DFT results

Heusler ScNi2Sn (Fm-3m) by HSE06 -> mean density of states in a window of roughly ±0.2 eV centred on E_F 0.409 states/eV per atom, average band velocity magnitude at E_F 5.518 10⁵ m/s